Computed values

HSE06 run on rock-salt potassium hydride (110) surface, KH-terminated, with KH beneath, from the bulk band edges finished: valence band maximum below the vacuum level = 4.62 eV
r²SCAN+U run on orthorhombic Sc3MoO7 [C222_1, #20] finished: saturation magnetization = 0.093 T
r²SCAN run on tetragonal Sc2Ru5AlSi2 [P4/mbm, #127] finished: V_zz at the Sc nucleus = -2.91 ×10²¹ V/m², Sc-site field-gradient asymmetry parameter = 0.59, absolute value of the nuclear quadrupole coupling constant of scandium = 15.5 MHz, highest pure quadrupole resonance frequency of scandium = 3.20 MHz, V_zz at the Al nucleus = 0.91 ×10²¹ V/m², Al-site field-gradient asymmetry parameter = 0.00
SG4 run on rhombohedral Au2Ag2SnSb [R3m, #160] finished: ΔH_f = -0.01 eV per atom
r²SCAN+U run on monoclinic Sr2Mn(OH)6 [P2_1/c, #14] finished: mass density = 3.72 g/cm3, energy above the convex hull of competing phases = -15 meV per atom
r²SCAN+U run on monoclinic Ca2CrNbO6 [P2_1/c, #14], at a temperature of 600 K finished: median free path of the heat carriers = 21 nm, median v_g of heat-carrying phonons = 3.9 km/s, median heat-carrier lifetime = 4.0 ps
r²SCAN run on orthorhombic Mg5Ag6Al [Immm, #71] finished: dip position in the reflection spectrum = 690 nm, minimum reflectance of the dip = 58 %
r²SCAN run on hexagonal Sc6TcTl2 [P-62m, #189] finished: dip position in the reflection spectrum = 580 nm, minimum reflectance of the dip = 40 %
r²SCAN+rVV10 run on rhombohedral Y3In3TiSe8 [R-3m, #166] finished: average Bader volume of Y = 15.2 Å3, average Bader volume of In = 27.7 Å3, average Bader volume of Ti = 10.3 Å3, average Bader volume of Se = 34.0 Å3
r²SCAN run on tetragonal Zr4CuAg [P4/mmm, #123] finished: density of states at the Fermi level = 0.55 per eV per atom
r²SCAN run on orthorhombic NaCa4(BO3)3 [Ama2, #40] finished: highest longitudinal-optic (LO) polar mode frequency = 1378 cm⁻¹
r²SCAN run on orthorhombic La4SiN2 [Cmcm, #63] finished: stiffness matrix element C11 = 124 GPa, stiffness matrix element C12 = 46.1 GPa, stiffness matrix element C13 = 58.5 GPa, stiffness matrix element C22 = 118 GPa, stiffness matrix element C23 = 58.3 GPa, stiffness matrix element C33 = 126 GPa